Calculated properties

- BN/MgAl2Se4 van der Waals heterostructure: HSE06 with r²SCAN's spin-orbit shift computed band gap Eg of MgAl2Se4 2.10 eV, computed band gap Eg of BN 5.65 eV